Calculated properties

At the HSE06+TS level, PdSe2I6 (No. 2) (scheme: MBD-FI, parts: chains) shows an inter-chain binding energy per unit length in HSE06 with the TS-vdW correction of 119 meV/Å.